DFT results

At the DFT (r2SCAN) level, amorphous Si0.7P0.3O2.15 on GaN (remark: a learned potential made the glass) shows an insulator mass density ρ of 2.165 g/cm3 and an electronic dielectric constant of the gate insulator of 2.098.

According to DFT (r2SCAN), amorphous Zr0.8Sr0.2O1.1N0.47 on GaN (remark: a learned potential made the glass) has an insulator mass density ρ of 5.103 g/cm3 and an electronic dielectric constant of the gate insulator of 5.008.